Simulation summary

Compound; Space group; System; Method; Remark; Mean lattice thermal conductivity at 300 K by the Boltzmann equation in r2SCAN+U [W/(m K)]; Lattice thermal conductivity in r2SCAN+U at 300 K in the worst direction [W/(m K)]; Ratio of the best direction's lattice thermal conductivity to the worst's at 300 K by the Boltzmann equation in r2SCAN+U
NiGeSi₂O₇; P1; temperature: 300; Boltzmann equation in r2SCAN+U; without scattering by spins; 10.46; 9.80; 1.15